NdZnSbO (space group P4/nmm), Mössbauer hyperfine parameters of 121Sb by r²SCAN → antimony isomer shift referenced to InSb 0.86 mm/s, electric quadrupole interaction parameter eQV_zz for antimony -1.81 mm/s, electric field gradient (EFG) Vzz at antimony nuclei 4.14 ×10²¹ V/m², ηQ(Sb) 0.00
Cu2SbSe4 (space group P-42m), Mössbauer hyperfine parameters of 121Sb by r²SCAN → antimony isomer shift referenced to InSb -0.57 mm/s, electric quadrupole interaction parameter eQV_zz for antimony 0.62 mm/s, electric field gradient (EFG) Vzz at antimony nuclei -1.41 ×10²¹ V/m², ηQ(Sb) 0.00